Calculated properties

Crystal; Symmetry; Method; Result
MnNi4Al; C2/m; r²SCAN; "conventional cell volume 135.8 Å³; number of formula units Z 2"
Mg4Bi3; P-3m1; r2SCAN+rVV10; "conventional cell volume (Z = 2) 402.6 Å³; volume per atom 28.76 Å³"